DFT results

We ran r²SCAN on SnNiCa (space group Pnma) and found that its unit-cell volume (Z = 4) is 249.6 Å³.
We ran LDA on Pd$_5$Y$_2$SiGe (space group P4mm) and found that its unit-cell volume (9 atoms) is 148.5 Å³.
We ran PET-MAD-S 1.6 (machine-learned potential) on Ca4BiNbS8 (space group C2/m) and found that its conventional cell volume is 708.3 Å³, its number of atoms in the cell is 28 and its volume per atom is 25.30 Å³.
When Nb4Sn3 (space group I4/mmm) is calculated with r²SCAN, the volume of the unit cell (14 atoms) is 274.7 Å³.
We ran rigid-ion Morse (force field) on SnSiO$_4$ (space group P2$_1$/c) and found that its volume of the unit cell is 120.8 Å³, its number of formula units Z is 2 and its volume per atom is 10.07 Å³.
We ran PBEsol on AlScN$_2$ (space group P3m1) and found that its cell volume is 49.06 Å³ and its number of atoms in the cell is 4.
When NbCrYO$_7$ (space group P-1) is calculated with r2SCAN+rVV10, the unit-cell volume is 282.4 Å³ and the number of formula units Z is 2.
When AlCu$_2$BS$_4$ (space group C2) is calculated with HSE06, the unit cell volume (Z = 2) is 261.5 Å³.
When PtSbSe (space group P2$_1$3) is calculated with r²SCAN, the volume of the conventional unit cell (Z = 4) is 260.9 Å³.
We ran HSE06 on TaMg$_2$N$_3$ (space group C2/c) and found that its unit cell volume is 292.8 Å³, its number of formula units Z is 4 and its volume per atom is 12.20 Å³.
When InP (space group Cmc2$_1$) is calculated with PBE, the unit cell volume is 210.3 Å³, the number of formula units Z is 4 and the volume per atom is 26.29 Å³.
When AgRh$_2$Ge (space group Fm-3m) is calculated with PBEsol+SOC, the conventional cell volume is 228.3 Å³ and the number of atoms in the cell is 16.
When HgLi$_2$SiTe$_4$ (space group I-42m) is calculated with HSE06, the volume of the unit cell (16 atoms) is 486.7 Å³.
When Ni$_3$Dy$_3$Mg (space group Pnma) is calculated with PBE, the cell volume (28 atoms) is 560.8 Å³.
We ran r²SCAN on Cu$_2$SrLi$_2$P$_2$ (space group R-3m) and found that its conventional cell volume (hexagonal axes) is 343.1 Å³, its number of atoms in the cell is 21 and its volume per atom is 16.34 Å³.
We ran r2SCAN+SOC on In$_3$Sc (space group I4/mmm) and found that its volume of the conventional unit cell is 183.4 Å³ and its number of atoms in the cell is 8.
We ran r²SCAN on CrBa$_3$N$_3$ (space group P6$_3$/m) and found that its cell volume V is 328.0 Å³ and its number of atoms in the cell is 14.
When Pt$_3$Ge$_2$ (space group Cmcm) is calculated with HISS, the conventional cell volume (Z = 4) is 316.6 Å³ and the volume per atom is 15.83 Å³.
We ran BEEF-vdW on Mg4PdAu2 (space group R-3m) and found that its unit cell volume (hexagonal axes, 21 atoms) is 411.8 Å³.
We ran r²SCAN on AlSrGe (space group P6$_3$/mmc) and found that its unit cell volume is 305.9 Å³ and its number of formula units Z is 4.
We ran SOGGA11 on Ba$_2$Pt$_2$Au$_2$BiAsSn$_2$ (space group Pm) and found that its unit cell volume is 250.3 Å³, its number of formula units Z is 1 and its volume per atom is 25.03 Å³.
When LaPdNiZn (space group R3m) is calculated with MS1, the unit cell volume (hexagonal axes, 12 atoms) is 229.9 Å³.
We ran r²SCAN on Ba2ZrTiO6 (space group Fm-3m) and found that its cell volume V is 549.6 Å³ and its number of formula units Z is 4.
We ran PET-OMAD-S (machine-learned potential) on Ag$_2$KSbS$_4$ (space group I-42m) and found that its unit cell volume is 397.5 Å³, its number of formula units Z is 2 and its volume per atom is 24.85 Å³.
We ran r²SCAN on Nb$_2$BaKO$_6$ (space group Fm-3m) and found that its volume of the conventional unit cell is 531.2 Å³ and its number of formula units Z is 4.
When SnGaTi$_4$ (space group P-6m2) is calculated with PBEsol, the volume of the unit cell (Z = 1) is 100.2 Å³.
We ran revPBE+D3 on LiYF4 (space group I41/a) and found that its cell volume (24 atoms) is 293.5 Å³.
When Cr$_2$Mn$_3$O$_8$ (space group P1) is calculated with r²SCAN, the cell volume V (13 atoms) is 127.5 Å³ and the volume per atom is 9.810 Å³.
We ran LDA on SnSiGe2 (space group Pmm2) and found that its volume of the conventional unit cell is 96.77 Å³ and its number of atoms in the cell is 4.
We ran PET-OMat-S (machine-learned potential) on Lu4Co2Sn5 (space group C2/m) and found that its volume of the unit cell is 496.1 Å³ and its number of atoms in the cell is 22.
We ran MACE-MPA-0+D3(BJ) (machine-learned potential) on Ga$_4$N$_3$Cl$_3$ (space group Cm) and found that its unit cell volume (20 atoms) is 390.1 Å³.
We ran EAM (force field) on PtW$_4$Ta$_5$ (space group P4/mmm) and found that its volume of the conventional unit cell is 169.0 Å³, its number of formula units Z is 1 and its volume per atom is 16.90 Å³.